formula  symmetry  functional  result
CaCl3Tl  Pm-3m  MACE-MPA-0 (machine-learned potential)  unit-cell volume (5 atoms) 158.0 Å³
Mo2O5Zn  P3m1  r2SCAN+U  conventional cell volume 705.9 Å³; number of atoms in the cell 64
InNaP2Sn  R3m  r2SCAN+rVV10  unit cell volume (hexagonal axes) 374.5 Å³; number of atoms in the cell 15
Ga2N4SnZn  I-42m  r2SCAN  cell volume 198.0 Å³; number of atoms in the cell 16
F6K2MgPd  P4/mmm  r2SCAN  volume of the unit cell 142.2 Å³; number of formula units Z 1
Ba24Cr7MoO48  Cm  r2SCAN  cell volume V 3250 Å³; number of formula units Z 2
S3SbY4  Cmmm  LDA  unit cell volume 350.8 Å³; number of formula units Z 2; volume per atom 21.93 Å³
Nb2NiRu  P4/mmm  HISS  unit-cell volume 58.50 Å³; number of formula units Z 1; volume per atom 14.62 Å³
BaS2  C2/c  PBEsol  unit cell volume (Z = 4) 338.9 Å³
LaO12Sb5  R-3m  MACE-MPA-0 (machine-learned potential)  conventional cell volume (hexagonal axes, 54 atoms) 790.8 Å³
Na3Ga3W2O12  Ia-3d  r2SCAN  unit cell volume (160 atoms) 1910 Å³
NbTe3  P21/m  optB86b-vdW  volume of the unit cell (Z = 2) 216.6 Å³